HSE06 gives Ca8Ga12O25(O2) (space group #38) a volume of the conventional unit cell of 1489 Å³, a number of formula units Z of 2 and a volume per atom of 15.84 Å³.
PET-OMat-S (machine-learned potential) gives Tl3PBr6 (space group #225) a cell volume of 1445 Å³, a number of formula units Z of 4 and a volume per atom of 36.12 Å³.
r2SCAN+rVV10 gives CsKAg2Te2 (space group #164) a volume of the unit cell of 201.4 Å³ and a number of atoms in the cell of 6.
PET-OMat-S (machine-learned potential) gives CaNi2Sb2 (space group #12) a unit cell volume of 205.4 Å³ and a number of formula units Z of 2.
SevenNet-l3i5 (machine-learned potential) gives RuWO5 (space group #38) a conventional cell volume (14 atoms) of 189.4 Å³.
r2SCAN predicts that CrPd14Au (space group P4/mmm) has a cell volume (Z = 1) of 240.8 Å³.
PBEsol predicts that BaY2N2 (space group #139) has a unit cell volume of 216.8 Å³, a number of formula units Z of 2 and a volume per atom of 21.68 Å³.
r2SCAN gives La5Sc5Si6 (space group #38) a conventional cell volume of 790.1 Å³ and a number of formula units Z of 2.